DFT results

Calculations on PrPS (#62) (absolute temperature 300 K) with DFT (r2SCAN) yield a median free path (heat carriers) of 40 nm, a median speed (heat carriers) of 2.6 km/s and a median lifetime (heat carriers) of 14 ps.
With DFT (r2SCAN), we obtain for YKP₄O₁₂ (#15) (absolute temperature 300 K) a median free path (heat carriers) of 4.7 nm, a median speed (heat carriers) of 2.4 km/s and a median lifetime (heat carriers) of 2.0 ps.